With r2SCAN+U, we obtain for AlW3O8 [P-1] an Al 3p PDOS per atom integrated over occupied states of 0.6, a centre of gravity of the occupied Al 3p states with respect to the top of the valence band of -5.96 eV, a W 5d PDOS per atom integrated over occupied states of 3.5, a centre of gravity of the occupied W 5d states with respect to the top of the valence band of -4.25 eV, an O 2p PDOS per atom integrated over occupied states of 5.0 and a centre of gravity of the occupied O 2p states with respect to the top of the valence band of -4.69 eV.
Calculations on RuMnTa2 [P4/mmm, tetragonal] with DFT-r2SCAN yield a Ta 5d PDOS per atom integrated over occupied states of 3.9, a tantalum 5d band centre (filled states only, Fermi level at zero) of -3.59 eV, a Mn 3d PDOS per atom integrated over occupied states of 6.0, a manganese 3d band centre (filled states only, Fermi level at zero) of -2.35 eV, a Ru 4d PDOS per atom integrated over occupied states of 7.3 and a ruthenium 4d band centre (filled states only, Fermi level at zero) of -4.07 eV.
Calculations on LaGaBr4 [C2/m] with r2SCAN+rVV10 yield a Br 4p PDOS per atom integrated over occupied states of 5.3 and a centre of gravity of the occupied Br 4p states with respect to the top of the valence band of -2.29 eV.
Calculations on TaZrBiO6 [P-31c, trigonal] with DFT-r2SCAN yield a Ta 5d PDOS per atom integrated over occupied states of 2.3, a centre of gravity of the occupied Ta 5d states with respect to the top of the valence band of -4.60 eV, an O 2p PDOS per atom integrated over occupied states of 4.9 and a centre of gravity of the occupied O 2p states with respect to the top of the valence band of -3.25 eV.
Calculations on RhNi2Ag2O6 [C2/m, monoclinic] with r2SCAN+U yield an O 2p PDOS per atom integrated over occupied states of 4.9 and an oxygen 2p band centre (filled states only, Fermi level at zero) of -4.06 eV.
Calculations on AlAg3S3 [P21/c, monoclinic] with DFT-r2SCAN yield an Ag 4d PDOS per atom integrated over occupied states of 9.8, a centre of gravity of the occupied Ag 4d states with respect to the top of the valence band of -3.56 eV, an Al 3p PDOS per atom integrated over occupied states of 1.7, a S 3p PDOS per atom integrated over occupied states of 4.9 and a centre of gravity of the occupied S 3p states with respect to the top of the valence band of -3.25 eV.
Calculations on TaPd5 [Cmmm] with DFT-r2SCAN yield a Ta 5d PDOS per atom integrated over occupied states of 3.6, a tantalum 5d band centre (filled states only, Fermi level at zero) of -3.65 eV, a Pd 4d PDOS per atom integrated over occupied states of 9.3 and a palladium 4d band centre (filled states only, Fermi level at zero) of -3.25 eV.
With DFT-r2SCAN, we obtain for ZnLa4Ge3 [Pmm2, orthorhombic] a La 5d PDOS per atom integrated over occupied states of 2.2, a lanthanum 5d band centre (filled states only, Fermi level at zero) of -1.67 eV, a La 4f PDOS per atom integrated over occupied states of 0.1, a lanthanum 4f band centre (filled states only, Fermi level at zero) of -1.40 eV, a Zn 3d PDOS per atom integrated over occupied states of 9.9 and a zinc 3d band centre (filled states only, Fermi level at zero) of -7.15 eV.